Sc3CoIn2 [P4/mmm], -2.4% biaxial strain in the (110) plane by hybrid DFT (HSE06) => volume 20 A^3/atom
SrCaGa2 [Cmcm] by DFT (r2SCAN) => unscreened free-carrier plasma energy ħω_p 2.86 eV, minimum Drude plasma frequency over polarization directions 1.78 eV, first (lowest) plasmon energy 11.25 eV, −ε1/ε2 at 633 nm 0.26, solar absorptance of an opaque sample 49 %, visible transmittance T_vis at a film thickness of 10 nm 38 %
MnTe2O5 [Pbcn] by r²SCAN+U => average phonon frequency of the Mn atoms 189 1/cm, average phonon frequency of the Te atoms 176 1/cm, average phonon frequency of the O atoms 392 1/cm
yavapaiite-type BaHf(PO4)2 by DFT (r2SCAN) => shear modulus G 38.0 GPa, Young's modulus of elasticity 95.1 GPa, ν 0.25, ρ_calc 4.70 g/cm3, bulk modulus −V(∂P/∂V) 54.3 GPa, AU 1.1
K8Br5Cl3 [R-3m] by r²SCAN+rVV10 shifted to the HSE06 gap => energy at which direct absorption first reaches 1 per micrometre 5.85 eV, calculated energy difference ΔE (absorption onset minus band gap) 0.03 eV, energy at which direct absorption first reaches 10 per micrometre 6.72 eV, α_dir(589 nm) 0.00 per μm, ideal solar conversion efficiency of a 0.5 micron thick PV cell without phonon-assisted absorption 0.0 %
BiGaHf2Ti4O16 [P2] by G₀W₀@r²SCAN (with r²SCAN's spin-orbit coupling added) => calculated Eg^dir (G0W0+SOC) 3.46 eV, smallest vertical gap minus band gap by single-shot GW including spin-orbit effects 0.16 eV
La2MgAl2 [P4/mbm] by DFT (r2SCAN) => ⟨q_Bader⟩(La) 1.13 e, ⟨q_Bader⟩(Mg) 0.94 e, ⟨q_Bader⟩(Al) -1.60 e
SnGeSe4 [P2221], SL with (m, n) = (4, 4) by DFT (r2SCAN) => ρ_calc 4.635 g/cm3, average nearest-neighbour interatomic distance 2.444 Å, lattice parameter along the a axis 6.005 Å, lattice parameter b 20.11 Å, c-axis lattice parameter 6.018 Å, mean nearest-neighbour (NN) distance of germanium for a coordination number of 4 2.373 Å
TaReSi [P-62m] by r²SCAN+rVV10 => shear modulus G 129 GPa, Young's modulus of elasticity 335 GPa
Ca2Ag3InSn4 [P-4m2] by DFT (r2SCAN) => Fermi-level DOS projected onto Ca 3d orbitals (per eV per Ca atom) 0.17, Fermi-level DOS projected onto Ag 4d orbitals (per eV per Ag atom) 0.046, Fermi-level DOS projected onto In 5s orbitals (per eV per In atom) 0.010, Fermi-level DOS projected onto In 5p orbitals (per eV per In atom) 0.050, Fermi-level DOS projected onto Sn 5s orbitals (per eV per Sn atom) 0.044, Fermi-level DOS projected onto Sn 5p orbitals (per eV per Sn atom) 0.31
Pb2(IO3)(PO4) [P21/c] by r²SCAN with spin–orbit coupling => valence-band spin splitting 0.00 meV, valence-band spin-splitting strength αv 0.00 eV Å, magnitude of the conduction-band spin splitting 0.00 meV, conduction-band spin-splitting coefficient α 0.00 eV Å
Na3NpZr2N6 [C2/m] by DFT (r2SCAN) => shortest Np–N distance 2.11 Å, shortest Zr–N distance 2.23 Å, shortest Na–N distance 2.56 Å
LaPd4CuSn2 [R-3m] by DFT (r2SCAN) => per-atom electron population of the occupied La(5d) states 2.0, normalized first moment of the occupied La 5d projected density of states about EF -2.07 eV, per-atom electron population of the occupied La(4f) states 0.2, normalized first moment of the occupied La 4f projected density of states about EF -1.85 eV, per-atom electron population of the occupied Pd(4d) states 9.4, normalized first moment of the occupied Pd 4d projected density of states about EF -3.31 eV
Li2Nb2FeRuPb2 [P-4m2], SL with (m, n) = (2, 2) by DFT-PBEsol => formation energy per atom 0.0 eV per atom
SnAs2S2 [R-3m] by rev-vdW-DF2 => formation energy per atom -0.3 eV per atom
NaAsS2 [P21/c] by rev-vdW-DF2 => lattice parameter along the a axis 5.798 Å, lattice parameter b 11.434 Å, c-axis lattice parameter 5.580 Å, β angle 90.44 degrees
Li2Cu2ZrSe4 [C2/m] by hybrid DFT (HSE06) => calculated minimum direct band gap 0.60 eV, calculated Eg (with SOC) 0.55 eV, calculated minimum direct band gap with spin-orbit coupling 0.55 eV
Fr2K5O2Cl3 [I4/mmm] by r²SCAN+rVV10 => per-atom electron population of the occupied K(3p) states 6.0, occupied K 3p band centre relative to the VBM -13.80 eV, per-atom electron population of the occupied O(2p) states 5.4, occupied O 2p band centre relative to the VBM -0.46 eV, per-atom electron population of the occupied Cl(3p) states 5.8, occupied Cl 3p band centre relative to the VBM -4.05 eV
MgGa2Al3 [C2/m] by DFT (r2SCAN) => unscreened free-carrier plasma energy ħω_p 8.52 eV, minimum Drude plasma frequency over polarization directions 8.07 eV, first (lowest) plasmon energy 14.40 eV, −ε1/ε2 at 633 nm 1.8, solar absorptance of an opaque sample 12 %, visible transmittance T_vis at a film thickness of 10 nm 9 %
NbMoSeTe3 [P3m1] by rVV10 => formation energy per atom -0.4 eV per atom
CsSrF3 (cesium strontium trifluoride) [R-3c] by DFT (r2SCAN) => mh (∥ ab) 6.7 m_0, c-axis hole mass mh,c 6.9 m_0
InAsS4 [I-4] by r²SCAN and r²SCAN+rVV10 => largest linear electro-optic coefficient 8.61 pm/V, max. electro-optic FOM (n³r) 112 pm/V, largest n³r divided by the dielectric constant along the field 13.1 pm/V
Na2ZrGeO5 [P21/c] by DFT (r2SCAN) => E_hull 5 meV/atom, E_coh 5.42 eV per atom, ρ_calc 4.05 g/cm3
RbAuI6 [P-1] by r²SCAN+rVV10 => shear modulus G 4.3 GPa, Young's modulus of elasticity 11.3 GPa, ν 0.32, ρ_calc 5.30 g/cm3, bulk modulus −V(∂P/∂V) 9.6 GPa, AU 9.9